{"compound": "monoclinic In3Tl2P3S3", "space_group": "#6", "method": "PBEsol+D3", "unit cell volume [Å³]": 283.8, "number of formula units Z": 1, "volume per atom [Å³]": 25.80}
{"compound": "rhombohedral PdCo5Fe", "space_group": "#160", "method": "PBEsol", "cell volume V (hexagonal axes) [Å³]": 236.6, "number of formula units Z": 3}
{"compound": "chalcopyrite InAuTe2", "method": "r²SCAN+rVV10", "volume of the unit cell [Å³]": 525.8, "number of atoms in the cell": 16, "volume per atom [Å³]": 32.86}
{"compound": "monoclinic AgCuBaO2", "space_group": "#15", "method": "AM05", "unit-cell volume [Å³]": 343.9, "number of formula units Z": 4, "volume per atom [Å³]": 17.20}